Calculated properties

YMnInSe<sub>3</sub> (P2<sub>1</sub>/m), at 300 kelvin
functional: r2SCAN+rVV10
frequency ω at which the normalized cumulative κ<sub>L</sub> of 100 nm grains reaches 50%: 43 cm-1
frequency ω at which the normalized cumulative κ<sub>L</sub> of 100 nm grains reaches 90%: 161 cm-1

SrPdAsO6 (P312)
functional: r²SCAN
imaginary part of the dielectric constant due to interband transitions at 0.5 eV: 7.6
imaginary part of the dielectric constant due to interband transitions at 0.75 eV: 7.6
imaginary part of the dielectric constant due to interband transitions at 1 eV: 4.2
imaginary part of the dielectric constant due to interband transitions at 1.25 eV: 3.5
imaginary part of the dielectric constant due to interband transitions at 1.5 eV: 1.7
imaginary part of the dielectric constant due to interband transitions at 2 eV: 0.54

a-C<sub>74</sub>H<sub>26</sub> (at.%, density 1.792 g/cm³)
functional: r2SCAN+rVV10
remark: a learned potential made the glass; this method failed its lab check; its conductivities tend to be low
Allen–Feldman thermal conductivity κ<sub>AF</sub> at room temperature: 1.08 W m-1 K-1
thermal diffusivity (300 K): 0.659 mm²/s

ScZrC (C2/m)
functional: r²SCAN
average Bader volume per Sc atom: 12.7 Å3
average Bader volume per Zr atom: 22.7 Å3
average Bader volume per C atom: 16.9 Å3

HfZr<sub>2</sub>Mn<sub>8</sub>Al (P3m1)
functional: r²SCAN
maximum sphere-projected spin moment: 3.23 Bohr magnetons

CrRhGeO<sub>6</sub> (P4<sub>2</sub>nm)
functional: r2SCAN+U
Drude plasma frequency: 0.53 eV
Fermi velocity v<sub>F</sub> (rms): 1.41 ×10⁵ m/s
product of electrical resistivity ρ and carrier mean free path λ: 276 ×10⁻¹⁶ Ω m²
lowest plasma frequency ω<sub>p</sub>: 0.23 eV
largest principal plasma frequency: 0.63 eV
best-axis ρλ: 202 ×10⁻¹⁶ Ω m²

chalcopyrite BeSiAs<sub>2</sub>, arsenic monovacancy, under the most favorable growth conditions for the defect
functional: r2SCAN with HSE06 band edges
formation energy with the Fermi level at midgap: 2.79 eV

TlTbF<sub>4</sub> (0001) surface (P3m1)
functional: r²SCAN
remark: may be polar
surface formation energy: 1.8 J m⁻²

Au(111) coating on WB(112)
functional: r2SCAN+rVV10
work of interfacial separation per unit area: 2.55 J m⁻²
work of adhesion W<sub>ad</sub> (at most 2γ_metal): 2.45 J m⁻²
Young's contact angle: 0 degrees
equilibrium interfacial distance d<sub>0</sub>: 2.01 Å

PdAu2Zn2 (R-3m)
functional: HISS
electronic DOS in a window of about ±0.2 eV centered on the Fermi energy: 0.177 states/eV per atom

Co<sub>4</sub>ZnGa<sub>11</sub> (P2/m)
functional: r²SCAN
crystal density: 7.28 g/cm3
energy relative to the most stable decomposition products: 0 meV atom⁻¹
crystal binding energy relative to isolated atoms: 3.42 eV atom⁻¹
density of states at the Fermi energy: 0.35 per eV per atom

TiNbN (P4/nmm)
functional: PBEsol
remark: without LO-TO splitting
highest phonon wavenumber at q = 0 (without LO–TO splitting): 610 cm-1

a-(SiO<sub>2</sub>)<sub>0.771</sub>(P<sub>2</sub>O<sub>5</sub>)<sub>0.117</sub>(SrO)<sub>0.112</sub>
functional: r2SCAN+rVV10
remark: a learned potential made the glass
mass per unit volume: 2.542 g/cm3
E: 56.061 GPa
average cation CN: 4.244
mean bond length ⟨d⟩: 1.747 Å
formation energy: -2.854 eV atom⁻¹

SrNb<sub>4</sub>O<sub>6</sub> (P4/mmm)
functional: r²SCAN
theoretical band gap E<sub>g</sub>: 0.0 eV

Y<sub>2</sub>AgZnAs<sub>2</sub>O<sub>2</sub> (P-4m2), at 300 kelvin
functional: r²SCAN
remark: metallic, and in good metals electrons carry most of the heat; the lattice part leaves out scattering by electrons, so may be too high
κ<sub>ph</sub> ∥ a: 2.8 W m-1 K-1
lattice thermal conductivity along the b axis: 2.8 W m-1 K-1
κ<sub>lat</sub> (c axis): 0.66 W m-1 K-1

PrRhNiGeSb (P4/nmm)
functional: PET-OMat-S (machine-learned potential)
softest optical mode frequency at q = 0 (negative if unstable): 75.87 cm-1

Ti<sub>2</sub>GaC MAX phase (P6<sub>3</sub>/mmc)
functional: r²SCAN
electric field gradient V<sub>zz</sub> at Ti: 2.01 ×10²¹ V/m²
η<sub>Q</sub>(Ti): 0.00
Ti quadrupolar coupling magnitude: 12.0 MHz
highest ν<sub>NQR</sub>(Ti): 2.57 MHz
electric field gradient V<sub>zz</sub> at Ga: -15.8 ×10²¹ V/m²
η<sub>Q</sub>(Ga): 0.00

SrWON<sub>2</sub> (Pca2<sub>1</sub>)
functional: r²SCAN
highest linear electro-optical (Pockels) coefficient: 11.7 pm/V
maximum n³r: 213 pm/V
max. EO figure of merit n³r/ε<sub>r</sub> (ε<sub>r</sub> parallel to the field): 7.79 pm/V

ZrCuGe<sub>2</sub> (P4/nmm)
functional: r²SCAN
imaginary part of the dielectric constant due to interband transitions at 0.5 eV: 32
imaginary part of the dielectric constant due to interband transitions at 0.75 eV: 24
imaginary part of the dielectric constant due to interband transitions at 1 eV: 26
imaginary part of the dielectric constant due to interband transitions at 1.25 eV: 33
imaginary part of the dielectric constant due to interband transitions at 1.5 eV: 27
imaginary part of the dielectric constant due to interband transitions at 2 eV: 23

Hf<sub>3</sub>Zr<sub>2</sub>Ge<sub>3</sub> (P6<sub>3</sub>/mcm)
functional: r²SCAN
dip position in the reflection spectrum: 720 nm
reflectance at the dip: 49 %

NiTe<sub>5</sub> (Cmmm)
functional: r2SCAN+rVV10
minimum nickel–tellurium bond distance d<sub>min</sub>: 2.59 Å
Te–Te nearest-neighbor distance: 2.98 Å

NaBr·2H<sub>2</sub>O (001) surface (P2<sub>1</sub>/c), top layer Na, then H
functional: r2SCAN+rVV10
surface formation energy: 0.3 J m⁻²

P42/mnm MoO2(001) on Fm-3m MgO(100)
functional: r2SCAN+rVV10
remark: this method failed a lab check: work of separation
interface separation energy: 0.869 J m⁻²

SrMg<sub>2</sub>Al<sub>2</sub>N<sub>4</sub> (Cm)
functional: r²SCAN
elastic constant C<sub>44</sub>: 87.2 GPa
elastic constant C<sub>55</sub>: 113 GPa
elastic constant C<sub>66</sub>: 91.6 GPa
elastic constant C<sub>15</sub>: 0.7 GPa
elastic constant C<sub>25</sub>: -1.8 GPa
elastic constant C<sub>35</sub>: 0.4 GPa